First-principles data

r2SCAN with spin–orbit coupling predicts that orthorhombic OsB2 (Pmmn) (remark: The undoped crystal's own electrons and holes change the coefficient by 10 μV/K or more up to 10²¹ per cm³ at 300 K, up to 10²¹ at 600 K and up to 10²¹ at 900 K, and the second set's often at heavier doping and lower temperature too. Those values, of which some even have their sign reversed, hang on the overlap, and on giving electrons and holes the same relaxation time. r2SCAN can close a real gap. HSE06 gives these bands no gap) has an intrinsic S at room temperature of -2 μV/K, an intrinsic S at 600 K of -4 μV/K and an intrinsic S at 900 K of -6 μV/K. HSE06 with spin–orbit coupling gives trigonal BaSrAg2P2 (P-3m1) an a-axis Seebeck coefficient αa (undoped, T = 600 K) of 319 μV/K, an a-axis Seebeck coefficient αa (undoped, T = 900 K) of 217 μV/K, a thermopower S (undoped, c direction, 600 K) of 547 μV/K and a thermopower S (undoped, c direction, 900 K) of 347 μV/K. HSE06 with spin–orbit coupling predicts that α-Ta2C (P-3m1) has an a-axis Seebeck coefficient αa (undoped, T = 300 K) of -34 μV/K, an a-axis Seebeck coefficient αa (undoped, T = 600 K) of -62 μV/K, an a-axis Seebeck coefficient αa (undoped, T = 900 K) of -79 μV/K, a thermopower S (undoped, c direction, 300 K) of -31 μV/K, a thermopower S (undoped, c direction, 600 K) of -58 μV/K and a thermopower S (undoped, c direction, 900 K) of -76 μV/K. HSE06 with spin–orbit coupling gives triclinic BaAg2SiTe3Se (P1) a thermopower S (undoped, best-conducting direction, 300 K) of 231 μV/K, a thermopower S (undoped, best-conducting direction, 600 K) of 131 μV/K, a thermopower S (undoped, best-conducting direction, 900 K) of 97 μV/K, an undoped Seebeck coefficient along the second-best conducting direction at room temperature of 117 μV/K, an undoped Seebeck coefficient along the second-best conducting direction at 600 K of 64 μV/K and an undoped Seebeck coefficient along the second-best conducting direction at 900 K of 45 μV/K. HSE06 with spin–orbit coupling predicts that Be2SnGeAs4 (I-4) has an a-axis Seebeck coefficient αa (undoped, T = 600 K) of -110 μV/K, an a-axis Seebeck coefficient αa (undoped, T = 900 K) of -72 μV/K, a thermopower S (undoped, c direction, 600 K) of 433 μV/K and a thermopower S (undoped, c direction, 900 K) of 294 μV/K. r2SCAN with spin–orbit coupling predicts that Si2TeSe3 (Cm) has a thermopower S (undoped, best-conducting direction, 900 K) of -665 μV/K, an undoped Seebeck coefficient along the second-best conducting direction at 900 K of -440 μV/K and an intrinsic thermopower along the third most conductive direction at 900 K of -56 μV/K. HSE06 with spin–orbit coupling predicts that tetragonal Cu2InAlTe4 (I-4) has an a-axis Seebeck coefficient αa (undoped, T = 900 K) of -262 μV/K and a thermopower S (undoped, c direction, 900 K) of -6 μV/K. r2SCAN with spin–orbit coupling gives monoclinic Ba2SrAl2As4 (C2/m) (remark: The undoped crystal's own electrons and holes change the coefficient by 10 μV/K or more up to 10¹⁸ per cm³ at 600 K and up to 10¹⁹ at 900 K, and the second set's often at heavier doping and lower temperature too. Those values, of which some even have their sign reversed, hang on the gap, and on giving electrons and holes the same relaxation time. r2SCAN usually makes a gap too narrow. HSE06 gives these bands a gap of 0.76 eV) an intrinsic thermopower along the third most conductive direction at room temperature of 99 μV/K, an intrinsic thermopower along the third most conductive direction at 600 K of 67 μV/K and an intrinsic thermopower along the third most conductive direction at 900 K of 49 μV/K. HSE06 with spin–orbit coupling gives 6R-CaGe2 (R-3m) an intrinsic S at room temperature of -41 μV/K, an intrinsic S at 600 K of -63 μV/K and an intrinsic S at 900 K of -74 μV/K. HSE06 with spin–orbit coupling gives tetragonal MgHg2CdTe4 (I-42m) an a-axis Seebeck coefficient αa (undoped, T = 600 K) of -509 μV/K, an a-axis Seebeck coefficient αa (undoped, T = 900 K) of -331 μV/K, a thermopower S (undoped, c direction, 600 K) of -496 μV/K and a thermopower S (undoped, c direction, 900 K) of -322 μV/K. HSE06 with spin–orbit coupling gives rhombohedral Ag3AsO4 (R3c) an intrinsic S at 900 K of -662 μV/K. r2SCAN with spin–orbit coupling gives trigonal Ag2GaAlO4 (P-3m1) an intrinsic S at 900 K of -468 μV/K. HSE06 with spin–orbit coupling gives SnNb3S6 (P63/mcm) an intrinsic S at room temperature of 10 μV/K, an intrinsic S at 600 K of 21 μV/K and an intrinsic S at 900 K of 32 μV/K. HSE06 with spin–orbit coupling gives tetragonal Zn2SnGeAs4 (I-4) an intrinsic S at 600 K of -492 μV/K and an intrinsic S at 900 K of -315 μV/K. r2SCAN with spin–orbit coupling gives tetragonal LiBa4CuO4(CO3)2 (I-42m) (remark: The undoped crystal's own electrons and holes change the coefficient by 10 μV/K or more up to 10¹⁸ per cm³ at 900 K, and the second set's often at heavier doping and lower temperature too. Those values hang on the gap, and on giving electrons and holes the same relaxation time. r2SCAN usually makes a gap too narrow. HSE06 gives these bands a gap of 2.69 eV) an intrinsic S at 900 K of -47 μV/K. HSE06 with spin–orbit coupling predicts that HgZnS2 (Cm) has a thermopower S (undoped, best-conducting direction, 900 K) of -415 μV/K, an undoped Seebeck coefficient along the second-best conducting direction at 900 K of -642 μV/K and an intrinsic thermopower along the third most conductive direction at 900 K of -680 μV/K. HSE06 with spin–orbit coupling predicts that tetragonal AgZn2GaTe4 (I-42m) has an intrinsic S at 900 K of -463 μV/K. HSE06 with spin–orbit coupling predicts that orthorhombic SrYAgTe2S (Cmcm) has an a-axis Seebeck coefficient αa (undoped, T = 900 K) of -20 μV/K, a thermopower S (undoped, b direction, 900 K) of 194 μV/K and a thermopower S (undoped, c direction, 900 K) of -611 μV/K. r2SCAN with spin–orbit coupling predicts that rhombohedral AgRhSe2 (R-3m) (remark: The undoped crystal's own electrons and holes change the coefficient by 10 μV/K or more up to 10¹⁸ per cm³ at 300 K, up to 10²⁰ at 600 K and up to 10²⁰ at 900 K, and the second set's often at heavier doping and lower temperature too. Those values, of which some even have their sign reversed, hang on the gap, and on giving electrons and holes the same relaxation time. r2SCAN usually makes a gap too narrow. HSE06 gives these bands a gap of 0.70 eV) has an intrinsic S at room temperature of -491 μV/K, an intrinsic S at 600 K of -292 μV/K and an intrinsic S at 900 K of -230 μV/K. HSE06 with spin–orbit coupling gives hexagonal NaNbSe2 (P6_3/mmc) an a-axis Seebeck coefficient αa (undoped, T = 600 K) of 112 μV/K and an a-axis Seebeck coefficient αa (undoped, T = 900 K) of 110 μV/K. r2SCAN with spin–orbit coupling predicts that monoclinic Sc3OsC4 (C2/m) (remark: The undoped crystal's own electrons and holes change the coefficient by 10 μV/K or more up to 10²¹ per cm³ at 300 K, up to 10²¹ at 600 K and up to 10²¹ at 900 K, and the second set's often at heavier doping and lower temperature too. Those values hang on the overlap, and on giving electrons and holes the same relaxation time. r2SCAN can close a real gap. HSE06 gives these bands no gap) has an intrinsic thermopower along the third most conductive direction at room temperature of 30 μV/K, an intrinsic thermopower along the third most conductive direction at 600 K of 37 μV/K and an intrinsic thermopower along the third most conductive direction at 900 K of 37 μV/K. r2SCAN with spin–orbit coupling predicts that K2AgBi (Cmcm) (remark: The undoped crystal's own electrons and holes change the coefficient by 10 μV/K or more up to 10¹⁸ per cm³ at 900 K, and the second set's often at heavier doping and lower temperature too. Those values hang on the gap, and on giving electrons and holes the same relaxation time. r2SCAN usually makes a gap too narrow. HSE06 gives these bands a gap of 1.12 eV) has an intrinsic S at 600 K of -544 μV/K and an intrinsic S at 900 K of -404 μV/K. r2SCAN with spin–orbit coupling gives tetragonal Ag2BeSiTe4 (I-4) an intrinsic S at 600 K of -82 μV/K and an intrinsic S at 900 K of -6 μV/K. r2SCAN with spin–orbit coupling gives tetragonal CuSnSeF (P4/nmm) (remark: The undoped crystal's own electrons and holes change the coefficient by 10 μV/K or more up to 10¹⁸ per cm³ at 600 K and up to 10¹⁹ at 900 K, and the second set's often at heavier doping and lower temperature too. Those values, of which some even have their sign reversed, hang on the gap, and on giving electrons and holes the same relaxation time. r2SCAN usually makes a gap too narrow. HSE06 gives these bands a gap of 1.23 eV) an intrinsic S at 600 K of -245 μV/K and an intrinsic S at 900 K of -172 μV/K.